DFT results

The 121Sb Mössbauer spectrum of NiSb7Zr3 (#62) was studied in r2SCAN, where its site-averaged isomer shift δIS (rel. to InSb) equals -0.14 mm/s.